Calculated properties

Q: What does PET-OMAD-S (machine-learned potential) give for MgPb3S5Sn (R3m) (under uniaxial strain of -2.4% in the [0001] direction)?
A: The lowest zone-center optical phonon frequency (negative if imaginary) is 35.37 1/cm.

Task: estimate the DFT (r2SCAN) result for Ta2NbC2 (C2/c).
Answer: elastic constant C11 463 GPa, elastic constant C12 160 GPa, elastic constant C13 179 GPa, elastic constant C22 409 GPa, elastic constant C23 152 GPa and elastic constant C33 456 GPa

Task: estimate the DFT (r2SCAN) result for TlMgPuO6 (P42nm).
Answer: valence-band hole effective mass within the ab plane 3.7 m₀ and m*h,∥c 3.9 m₀

Q: What does DFT (r2SCAN) give for Pd3Sr2 (Immm)?
A: The closest Pd–Pd contact distance is 2.72 Å and the dNN(Sr–Pd) is 3.07 Å.